First-principles data

r2SCAN+rVV10 run on SrLaTe₂ (#123) finished: unit cell volume (4 atoms) = 139.7 Å³
DFT-PBE run on In₃N₂As (#156) finished: volume of the unit cell = 119.5 Å³, number of atoms in the cell = 6